Q: What does r2SCAN give for SrCa2Au (Pnma, No. 62)?
A: The net moment is 0.08 μB/atom.

Task: estimate the r2SCAN+rVV10 result for Ba2AsS3I (Pnma).
Answer: net moment 0.00 μB/atom

Task: estimate the r2SCAN result for MgMnNiAl (F-43m, No. 216).
Answer: net moment 1.00 μB/atom

Q: What does r2SCAN give for TaNb2Mn (P4/mmm)?
A: The net moment is 0.00 μB/atom.

Task: estimate the r2SCAN result for Zr2Cr4Zn3C3 (C2/c, No. 15).
Answer: net moment 0.00 μB/atom

Q: What does r2SCAN+rVV10 give for TiMn2Ga (Fm-3m) (+2.4% biaxial strain in the (001) plane, other dimensions held) (remark: doubtful)?
A: The net moment is 1.24 μB/atom.

Task: estimate the r2SCAN result for Li3Cr2TiS6 (C2/m, No. 12).
Answer: net moment 0.00 μB/atom

Task: estimate the r2SCAN result for La2OSeF2 (P63/m, No. 176).
Answer: net moment 0.00 μB/atom